Calculated properties

vdW-DF3-opt2 gives monoclinic Na$_{2}$B$_{8}$O$_{13}$ (space group No. 14) a unit cell volume (Z = 4) of 952.2 Å³.
LDA predicts that SOF2 (space group P1) has a unit cell volume of 55.09 Å³ and a number of atoms in the cell of 4.
PBEsol gives orthorhombic Mn$_{4}$V$_{3}$Ti (space group No. 69) a unit cell volume of 749.1 Å³, a number of formula units Z of 8 and a volume per atom of 11.70 Å³.
r2SCAN+rVV10 gives monoclinic CoAsTe (space group No. 14) a cell volume (12 atoms) of 218.6 Å³.
r²SCAN predicts that Ti3AlN (space group Cmcm) has a cell volume (20 atoms) of 276.2 Å³.
PBEsol predicts that orthorhombic Ga$_{8}$P$_{3}$As$_{5}$ (space group No. 38) has a unit-cell volume of 692.9 Å³, a number of formula units Z of 2 and a volume per atom of 21.65 Å³.
PBEsol gives tetragonal Cu$_{4}$Pd$_{3}$Ir (space group No. 123) a volume of the unit cell of 103.7 Å³ and a number of atoms in the cell of 8.
MACE-MPA-0 (machine-learned potential) gives Cd3SSe2 (space group Cmc21) a cell volume (Z = 4) of 693.4 Å³ and a volume per atom of 28.89 Å³.
PBEsol predicts that tetragonal Mo$_{5}$Ti$_{4}$ (space group No. 139) has a cell volume V (18 atoms) of 279.7 Å³.
PBE+D3(BJ) gives rhombohedral Sb$_{2}$Se$_{2}$Te (space group No. 166) a conventional cell volume (hexagonal axes, 15 atoms) of 418.9 Å³.
PBE+D4 predicts that tetragonal CdF$_{2}$ (space group No. 136) has a cell volume V of 95.17 Å³, a number of formula units Z of 2 and a volume per atom of 15.86 Å³.
r²SCAN predicts that CoAg6Sn (space group R-3m) has a volume of the unit cell (hexagonal axes, 24 atoms) of 417.6 Å³.
r2SCAN+D3(BJ) predicts that tetragonal AuPdZr$_{4}$ (space group No. 123) has a unit cell volume of 121.4 Å³ and a number of atoms in the cell of 6.
BEEF-vdW predicts that ZrTi2ZnIn2 (space group I4/mmm) has a volume of the conventional unit cell of 461.1 Å³ and a number of atoms in the cell of 24.
MACE-MPA-0+D3(BJ) (machine-learned potential) predicts that 3R-WS2 (space group R3m) has a unit cell volume (hexagonal axes, 9 atoms) of 159.1 Å³ and a volume per atom of 17.67 Å³.
r2SCAN+rVV10 gives Hf2ZrSe4Te2 (space group P3m1) a cell volume V (9 atoms) of 244.5 Å³ and a volume per atom of 27.16 Å³.
PET-OMAD-S (machine-learned potential) predicts that PbZnTe2 (space group R-3m) has a volume of the conventional unit cell (hexagonal axes, Z = 3) of 330.3 Å³ and a volume per atom of 27.52 Å³.
SevenNet-l3i5 (machine-learned potential) gives cubic CrLiKCl$_{6}$ (space group No. 216) a volume of the unit cell (36 atoms) of 933.6 Å³.
r²SCAN gives rhombohedral KFrCl$_{2}$ (space group No. 166) a volume of the unit cell (hexagonal axes) of 454.5 Å³, a number of atoms in the cell of 12 and a volume per atom of 37.87 Å³.
r2SCANh predicts that 1T-TiS$_{2}$ has a volume of the conventional unit cell of 60.84 Å³ and a number of atoms in the cell of 3.
HSE06 gives monoclinic Ta$_{2}$ZnCuCaN$_{5}$ (space group No. 9) a unit-cell volume (Z = 4) of 552.0 Å³.
r2SCAN+U+rVV10 predicts that tetragonal WOF$_{4}$ (space group No. 79) has a volume of the conventional unit cell (Z = 2) of 158.0 Å³.
PET-OMAD-S (machine-learned potential) predicts that tetragonal PdSc$_{2}$Si$_{2}$ (space group No. 127) has a unit cell volume (Z = 2) of 165.2 Å³ and a volume per atom of 16.52 Å³.
r²SCAN predicts that orthorhombic Ir$_{3}$PdCs$_{12}$F$_{28}$ (space group No. 71) has a cell volume (88 atoms) of 1805 Å³.